| formula | symmetry | method | result |
|---|---|---|---|
| SnTe | Cmc21 | r2SCAN+rVV10 | unit cell volume (8 atoms) 258.1 Å³; volume per atom 32.26 Å³ |
| Sr3WTe5 | Pm | r2SCAN meta-GGA | unit cell volume (Z = 8) 2484 Å³ |
| monoclinic CuAg2PO4 | Cc, #9 | r2SCAN+rVV10 | unit cell volume 409.3 Å³; number of atoms in the cell 32 |
| monoclinic barium scandium carbide BaSc8C4 | P21/m, #11 | r2SCAN meta-GGA | unit cell volume 576.4 Å³; number of formula units Z 2 |
| tetragonal In2CuPSe2 | I-4m2, #119 | LAK | unit cell volume 314.3 Å³; number of formula units Z 2 |
| Ir2AuCu21 | P2/m | DFT (PBEsol) | unit cell volume 285.1 Å³; number of atoms in the cell 24; volume per atom 11.88 Å³ |
| monoclinic intermetallic Sc2Ir3In2 | Cm, #8 | MACE-MPA-0 (machine-learned potential) | unit cell volume 263.0 Å³; number of atoms in the cell 14 |
| monoclinic zirconium tin sulfide ZrSnS4 | C2/c, #15 | DFT-LDA | unit cell volume (24 atoms) 518.7 Å³; volume per atom 21.61 Å³ |
| cubic intermetallic NbMg | Pm-3m, #221 | DFT (PBEsol) | unit cell volume (2 atoms) 36.48 Å³ |
| monoclinic strontium gallium arsenide Sr3Ga2As4 | C2/c, #15 | r2SCAN+rVV10 | unit cell volume (Z = 4) 960.5 Å³; volume per atom 26.68 Å³ |
| tetragonal intermetallic Ti5WZn2 | I4/mmm, #139 | r2SCAN meta-GGA | unit cell volume (Z = 2) 255.5 Å³ |
| Si | - | DFT (PBEsol) | unit cell volume (8 atoms) 160.6 Å³ |
| rhombohedral PbSi3CGe3 | R3m, #160 | HSE12 | unit cell volume (hexagonal axes, Z = 3) 489.7 Å³ |
| calcium oxide CaO | - | r2SCAN meta-GGA | unit cell volume (8 atoms) 111.2 Å³ |
| Ti2TaPo(PO4)6 | R3 | r2SCANh | unit cell volume (hexagonal axes) 1409 Å³; number of formula units Z 3 |
| Tl3VSe3S | R3m | vdW-DF2 | unit cell volume (hexagonal axes, Z = 3) 792.8 Å³; volume per atom 33.04 Å³ |
| orthorhombic niobium molybdenum sulfide NbMo3S8 | Pmm2, #25 | r2SCAN+D3(BJ) | unit cell volume (Z = 1) 217.8 Å³ |
| molybdenite (MoS2) | P63/mmc, #194 | r2SCAN+D4 | unit cell volume (Z = 2) 109.0 Å³ |
| YBCO-124 (Ba2YCu4O8) | - | vdW-DF-cx | unit cell volume (Z = 2) 397.8 Å³; volume per atom 13.26 Å³ |
| tetragonal lutetium scandium niobium silicide Lu3ScNb4Si4 | I4mm, #107 | PET-MAD-S 1.6 (machine-learned potential) | unit cell volume 463.6 Å³; number of atoms in the cell 24; volume per atom 19.32 Å³ |
| orthorhombic ordered CsPbBr1.5I1.5 | Pmmm, #47 | PET-OMat-S (machine-learned potential) | unit cell volume (10 atoms) 479.2 Å³ |
| triclinic molybdenum rhenium chloride MoReCl7 | P1, #1 | r2SCAN+U | unit cell volume (9 atoms) 233.1 Å³ |
| D024 Ni3Ti | - | BEEF-vdW | unit cell volume (16 atoms) 190.9 Å³; volume per atom 11.93 Å³ |
| tetragonal intermetallic Pd5AlSn | P4/mmm, #123 | r2SCAN meta-GGA | unit cell volume 112.5 Å³; number of atoms in the cell 7 |